| formula | space group | system | method | remark | result |
|---|---|---|---|---|---|
| paralstonite barium calcium carbonate | - | conduction electrons | HSE06 with spin–orbit coupling | - | maximum PF/τ at 300 K 4.1 ×10¹⁰ W/(m K² s); maximum PF/τ at 600 K 11 ×10¹⁰ W/(m K² s); maximum PF/τ at 900 K 16 ×10¹⁰ W/(m K² s) |
| scheelite-type barium molybdate | I4$_{1}$/a | conduction electrons | r2SCAN with spin–orbit coupling | - | maximum PF/τ at 300 K 15 ×10¹⁰ W/(m K² s); maximum PF/τ at 600 K 23 ×10¹⁰ W/(m K² s); maximum PF/τ at 900 K 23 ×10¹⁰ W/(m K² s) |
| BaGeTeO$_{6}$ | P-31c | conduction electrons | HSE06 with spin–orbit coupling | - | maximum PF/τ at 300 K 2.8 ×10¹⁰ W/(m K² s); maximum PF/τ at 600 K 8.1 ×10¹⁰ W/(m K² s); maximum PF/τ at 900 K 14 ×10¹⁰ W/(m K² s) |
| AgDyTe$_{2}$ | P-42$_{1}$m | conduction electrons | r2SCAN with spin–orbit coupling | The undoped crystal's own electrons and holes change the coefficient by 10 μV/K or more up to 10¹⁸ per cm³ at 900 K, and the second set's often at heavier doping and lower temperature too. Those values hang on the gap, and on giving electrons and holes the same relaxation time. r2SCAN usually makes a gap too narrow. In the DFT code and without spin-orbit coupling, HSE06 gives these bands a gap of 1.42 eV | maximum PF/τ at 300 K 9.3 ×10¹⁰ W/(m K² s); maximum PF/τ at 600 K 35 ×10¹⁰ W/(m K² s); maximum PF/τ at 900 K 65 ×10¹⁰ W/(m K² s) |
| α-lithium nitride | - | conduction electrons | HSE06 with spin–orbit coupling | - | largest ratio of power factor to scattering time at 300 K with a thermopower of at least 100 μV/K in magnitude 10 ×10¹⁰ W/(m K² s) |
| Ba$_{2}$OSe | P4/nmm | conduction electrons | r2SCAN with spin–orbit coupling | - | maximum PF/τ at 300 K 3.3 ×10¹⁰ W/(m K² s); maximum PF/τ at 600 K 9.0 ×10¹⁰ W/(m K² s); maximum PF/τ at 900 K 15 ×10¹⁰ W/(m K² s) |
| BiLaO$_{2}$Te | I4mm | conduction electrons | HSE06 with spin–orbit coupling | - | largest ratio of power factor to scattering time at 300 K with a thermopower of at least 100 μV/K in magnitude 2.6 ×10¹⁰ W/(m K² s) |
| BaSrNb$_{4}$O$_{12}$ (SBN50) | P4/mmm | conduction electrons | HSE06 with spin–orbit coupling | - | largest ratio of power factor to scattering time at 300 K with a thermopower of at least 100 μV/K in magnitude 22 ×10¹⁰ W/(m K² s) |
| Zn$_{4}$TeSe$_{2}$S | I-42m | p-type carriers | HSE06 with spin–orbit coupling | - | largest ratio of power factor to scattering time at 300 K with a thermopower of at least 100 μV/K in magnitude 6.8 ×10¹⁰ W/(m K² s) |
| InZnYSe$_{3}$ | Cmcm | p-type carriers | r2SCAN with spin–orbit coupling | - | maximum PF/τ at 300 K 6.3 ×10¹⁰ W/(m K² s); maximum PF/τ at 600 K 15 ×10¹⁰ W/(m K² s); maximum PF/τ at 900 K 23 ×10¹⁰ W/(m K² s) |
| ScSbS$_{3}$ | P2$_{1}$/m | conduction electrons | HSE06 with spin–orbit coupling | - | maximum PF/τ at 300 K 6.7 ×10¹⁰ W/(m K² s); maximum PF/τ at 600 K 15 ×10¹⁰ W/(m K² s); maximum PF/τ at 900 K 22 ×10¹⁰ W/(m K² s) |
| Pt$_{3}$Zn$_{2}$O$_{8}$ | C2/m | p-type carriers | HSE06 with spin–orbit coupling | - | maximum PF/τ at 300 K 8.8 ×10¹⁰ W/(m K² s); maximum PF/τ at 600 K 19 ×10¹⁰ W/(m K² s); maximum PF/τ at 900 K 24 ×10¹⁰ W/(m K² s) |
| Bi$_{6}$SeO$_{12}$ | R-3 | p-type carriers | HSE06 with spin–orbit coupling | - | maximum PF/τ at 300 K 16 ×10¹⁰ W/(m K² s); maximum PF/τ at 600 K 31 ×10¹⁰ W/(m K² s); maximum PF/τ at 900 K 37 ×10¹⁰ W/(m K² s) |
| KAsO2 | Pbcm | electrons | r2SCAN with spin–orbit coupling | - | maximum PF/τ at 300 K 20 ×10¹⁰ W/(m K² s); maximum PF/τ at 600 K 38 ×10¹⁰ W/(m K² s); maximum PF/τ at 900 K 47 ×10¹⁰ W/(m K² s) |
| Cu2TeSe3 | Cc | electrons | r2SCAN with spin–orbit coupling | The undoped crystal's own electrons and holes change the coefficient by 10 μV/K or more up to 10¹⁹ per cm³ at 600 K and up to 10²⁰ at 900 K, and the second set's often at heavier doping and lower temperature too. Those values hang on the gap, and on giving electrons and holes the same relaxation time. r2SCAN usually makes a gap too narrow. HSE06 gives these bands a gap of 0.97 eV | largest ratio of power factor to scattering time at 300 K with a thermopower of at least 100 μV/K in magnitude 5.6 ×10¹⁰ W/(m K² s) |
| Sc2OSe2 | C2/m | holes | r2SCAN with spin–orbit coupling | - | largest ratio of power factor to scattering time at 300 K with a thermopower of at least 100 μV/K in magnitude 4.2 ×10¹⁰ W/(m K² s) |
| RbMnO$_{4}$ (rubidium permanganate) | Pnma | conduction electrons | r2SCAN with spin–orbit coupling | The electrons are so heavy that they may hop rather than move in bands, which the calculation assumes | maximum PF/τ at 300 K 9.3 ×10¹⁰ W/(m K² s); maximum PF/τ at 600 K 11 ×10¹⁰ W/(m K² s); maximum PF/τ at 900 K 10 ×10¹⁰ W/(m K² s) |
| Ga$_{7}$S$_{10}$ | R32 | p-type carriers | r2SCAN with spin–orbit coupling | The holes are so heavy that they may hop rather than move in bands, which the calculation assumes | maximum PF/τ at 300 K 5.2 ×10¹⁰ W/(m K² s); maximum PF/τ at 600 K 8.9 ×10¹⁰ W/(m K² s); maximum PF/τ at 900 K 12 ×10¹⁰ W/(m K² s) |
| La2Be2O5 | C2/c | electrons | HSE06 with spin–orbit coupling | - | maximum PF/τ at 300 K 18 ×10¹⁰ W/(m K² s); maximum PF/τ at 600 K 33 ×10¹⁰ W/(m K² s); maximum PF/τ at 900 K 39 ×10¹⁰ W/(m K² s) |
| V$_{5}$Tl$_{3}$O$_{14}$ | P31m | p-type carriers | r2SCAN with spin–orbit coupling | - | maximum PF/τ at 300 K 17 ×10¹⁰ W/(m K² s); maximum PF/τ at 600 K 24 ×10¹⁰ W/(m K² s); maximum PF/τ at 900 K 27 ×10¹⁰ W/(m K² s) |
| Ag8SF6 | R-3 | electrons | HSE06 with spin–orbit coupling | - | maximum PF/τ at 300 K 2.6 ×10¹⁰ W/(m K² s); maximum PF/τ at 600 K 7.1 ×10¹⁰ W/(m K² s); maximum PF/τ at 900 K 13 ×10¹⁰ W/(m K² s) |
| ZnSrOSe | P6$_{3}$mc | p-type carriers | r2SCAN with spin–orbit coupling | - | largest ratio of power factor to scattering time at 300 K with a thermopower of at least 100 μV/K in magnitude 4.4 ×10¹⁰ W/(m K² s) |
| ZnNdSbO | P4/nmm | conduction electrons | r2SCAN with spin–orbit coupling | The undoped crystal's own electrons and holes change the coefficient by 10 μV/K or more up to 10¹⁹ per cm³ at 600 K and up to 10¹⁹ at 900 K, and the second set's often at heavier doping and lower temperature too. Those values hang on the gap, and on giving electrons and holes the same relaxation time. r2SCAN usually makes a gap too narrow. In the DFT code and without spin-orbit coupling, HSE06 gives these bands a gap of 0.83 eV | largest ratio of power factor to scattering time at 300 K with a thermopower of at least 100 μV/K in magnitude 4.1 ×10¹⁰ W/(m K² s); largest ratio of power factor to scattering time at 600 K with a thermopower of at least 100 μV/K in magnitude 10 ×10¹⁰ W/(m K² s); largest ratio of power factor to scattering time at 900 K with a thermopower of at least 100 μV/K in magnitude 33 ×10¹⁰ W/(m K² s) |
| beta-zirconium monosilicide | - | conduction electrons | HSE06 with spin–orbit coupling | - | maximum PF/τ at 300 K 3.4 ×10¹⁰ W/(m K² s); maximum PF/τ at 600 K 13 ×10¹⁰ W/(m K² s); maximum PF/τ at 900 K 28 ×10¹⁰ W/(m K² s) |